Simulation summary

| compound | symmetry | theory | volume of the unit cell (Z = 2) [Å³] |
|---|---|---|---|
| Tl2MnI2Br2 | C2/m | r2SCAN+U+rVV10 | 487.5 |